Calculated properties

We ran r2SCAN+U on hexagonal Ba₂CrOsO₆ (P6₃mc) and found that its total magnetic moment per atom is 0.00 μ_B/atom.
When cubic LuRh₃C (Pm3̄m) is calculated with r2SCAN, the total magnetic moment per atom is 0.00 μ_B/atom.